## Sc5HfN5 in C2/m
r²SCAN results
states at Fermi level with spin-orbit coupling: 0.28 per eV per atom
cohesive energy with spin-orbit coupling: 6.52 eV/atom

## CuW on amorphous SiO2
r2SCAN with HSE06 band edges results
remark: a learned potential made the glass; doubtful
hole barrier: 5.15 eV

## melt-quenched amorphous Ge34Se66 (at.%)
r2SCAN+rVV10 results
remark: a learned potential made the glass; its conductivities tend to be high
Cahill-Pohl minimum thermal conductivity at 300 K: 0.27 W/(m K)
Cahill-Pohl minimum thermal conductivity at high temperature: 0.27 W/(m K)
longitudinal speed of sound: 2.26 km/s
transverse speed of sound: 1.22 km/s

## YNiCu2 in R3m
r²SCAN results
interband ε2 (0.5 eV): 81
interband ε2 (0.75 eV): 54
interband ε2 (1 eV): 28
interband ε2 (1.25 eV): 18
interband ε2 (1.5 eV): 19
interband ε2 (2 eV): 17